Simulation summary

HfIr4Al3 (P4/mmm) by DFT (r2SCAN) → D(E_F) with spin-orbit interaction 0.27 per eV per atom, cohesion energy calculated with SO coupling 6.30 eV per atom
FePd2Te2 (Ibam) by DFT (r2SCAN) → D(E_F) with spin-orbit interaction 0.44 per eV per atom